First-principles data

[a dielectric-dependent hybrid + spin-orbit coupling] YLuO3/KNbO3 heterojunction, coherently strained to (001)-oriented KNb0.75Sb0.25O3: calculated first layer's gap = 6.343 eV, calculated second layer's gap = 2.904 eV